- orthorhombic MnZrB4 in Pbam: r²SCAN magnetic moment per formula unit 0.00 μB
- Cs2MnCl6 in Fm-3m: r2SCAN+U+rVV10 magnetic moment per formula unit 0.00 μB
- rhombohedral TaYCa2O6 in R3: r²SCAN magnetic moment per formula unit 0.00 μB
- orpiment (As2S3) in P21/c: r2SCAN+D4 magnetic moment per formula unit 0.00 μB
- cubic Mo4GeSn3 in P-43m: HSE (remark: another spin order may be lower) magnetic moment per formula unit 8.16 μB
- CsCl-type GaNi: GGA-PBEsol magnetic moment per formula unit 0.00 μB
- tetragonal BiOS in I4/mmm: optB86b-vdW magnetic moment per formula unit 0.00 μB
- tetragonal GaFe2B2 in I41/amd: r²SCAN magnetic moment per formula unit 3.01 μB
- trigonal Mo2TiC2 in P-3m1: r²SCAN magnetic moment per formula unit 0.00 μB
- orthorhombic IrRhS3 in Pca21: r2SCAN+rVV10 magnetic moment per formula unit 0.00 μB
- Co3Tl2O8 in C2/m: GGA-PBEsol (remark: another spin order may be lower) magnetic moment per formula unit 0.90 μB
- InV3O8 in P1: r2SCAN+U magnetic moment per formula unit 2.00 μB